SrCuGe (Imm2) / r2SCAN / real part of the dielectric function at 633 nm: 6.6 / imaginary permittivity ε″ at 633 nm: 16
ScAg3 (No. 59) / r2SCAN / real part of the dielectric function at 633 nm: -4.8 / imaginary permittivity ε″ at 633 nm: 15
Ba2Ag6In (No. 164) / r2SCAN / real part of the dielectric function at 633 nm: -11 / imaginary permittivity ε″ at 633 nm: 16
Y3RuAg (No. 12) / r2SCAN / real part of the dielectric function at 633 nm: 0.59 / imaginary permittivity ε″ at 633 nm: 17
Ti5GaAl2 (No. 139) / r2SCAN / real part of the dielectric function at 633 nm: -1.7 / imaginary permittivity ε″ at 633 nm: 18
Ca3Pd2In3 (No. 189) / r2SCAN / real part of the dielectric function at 633 nm: -8.8 / imaginary permittivity ε″ at 633 nm: 12
NiAu4Zn2 (No. 139) / r2SCAN / real part of the dielectric function at 633 nm: -17 / imaginary permittivity ε″ at 633 nm: 26
IrAg2Zn5 (I4/mmm) / r2SCAN / real part of the dielectric function at 633 nm: -9.0 / imaginary permittivity ε″ at 633 nm: 16